Computed values

| crystal | space group | functional | result |
|---|---|---|---|
| tetragonal GaBi (gallium bismuthide) | P4/nmm, #129 | r2SCAN+rVV10 | modulus of rigidity (G) 10.1 GPa; Young modulus 27.4 GPa; Poisson's ratio σ 0.36; theoretical density 8.37 g cm⁻³; bulk modulus of elasticity 27.6 GPa; AU 1.5 |
| orthorhombic ordered LaGe₁.₅Si₀.₅ | Imm2, #44 | r2SCAN | modulus of rigidity (G) 18.8 GPa; Young modulus 51.9 GPa; Poisson's ratio σ 0.38; theoretical density 6.15 g cm⁻³; bulk modulus of elasticity 70.9 GPa; AU 1.4 |
| tetragonal RhSc₂Ge₂ | P4/mbm, #127 | r2SCAN | modulus of rigidity (G) 58.9 GPa; Young modulus 153 GPa; Poisson's ratio σ 0.30; theoretical density 6.46 g cm⁻³; bulk modulus of elasticity 127 GPa |
| monoclinic ZnSc₂Se₄O₁₂ | Pc, #7 | r2SCAN | modulus of rigidity (G) 22.2 GPa; Young modulus 56.3 GPa; Poisson's ratio σ 0.27; theoretical density 3.81 g cm⁻³; bulk modulus of elasticity 39.8 GPa; AU 0.37 |